BaNb7O9 [P4/mmm] (600 K) was studied in r²SCAN (remark: metallic, and in good metals electrons carry most of the heat; by r2SCAN, their part is 20 W/(m K) at 300 K; the lattice part leaves out scattering by electrons, so may be too high), where its lattice component of thermal conductivity (κ_l) equals 6.1 W/(m·K), its isotopically pure κ_ph equals 6.2 W/(m·K), its phonon thermal conductivity for a grain size of 100 nm equals 5.1 W/(m·K), its phonon thermal diffusivity D_ph equals 2.0 mm²/s, its volumetric specific heat at constant volume equals 3.02 MJ/(m³ K) and its anharmonic linewidth/frequency (heat-capacity-weighted, %) equals 1.5.